[DFT-PBEsol] Mg4CuO5 in I4/m (remark: doubtful): unit cell volume = 186.0 Å³, number of atoms in the cell = 20, volume per atom = 9.300 Å³
[B3LYP] KCdCl2Br in P4/mmm: unit-cell volume = 156.8 Å³, number of atoms in the cell = 5
[DFT-PBEsol] Ta2W3Sn in Cmmm: unit cell volume (12 atoms) = 203.1 Å³, volume per atom = 16.92 Å³
[DFT-r2SCAN] Pd2InSb in P-6m2: volume of the unit cell = 80.84 Å³, number of formula units Z = 1
[DFT-PBEsol] Mn4PAs3 in Pm: conventional cell volume = 104.2 Å³, number of formula units Z = 1
[SCAN] MgCd2Se3 in P3m1: volume of the unit cell = 167.0 Å³, number of atoms in the cell = 6
[PET-OMat-S (machine-learned potential)] WSiC2 in R3m: volume of the conventional unit cell (hexagonal axes) = 140.5 Å³, number of formula units Z = 3
[optB88-vdW] CaZn3Al in I4mm: conventional cell volume (Z = 2) = 190.5 Å³
[DFT (LDA)] GeBi2S2Te2 in R3m: volume of the unit cell (hexagonal axes, 21 atoms) = 551.3 Å³
[DFT-r2SCAN] Ca2EuUN4 in I4/mmm: volume of the conventional unit cell (Z = 2) = 242.6 Å³
[DFT-r2SCAN] Nb3Ti3Ge2Si in P-62m: unit cell volume = 146.1 Å³, number of formula units Z = 1
[PET-OMat-S (machine-learned potential)] NbMnPt4Al2 in P4/mmm (remark: not the ground state): unit cell volume = 122.0 Å³, number of atoms in the cell = 8